First-principles data

Calculations on Sc$_4$In$_4$Te$_3$Se$_5$ in Cm with MACE-MPA-0 (machine-learned potential) yield a unit cell volume (32 atoms) of 895.2 Å³.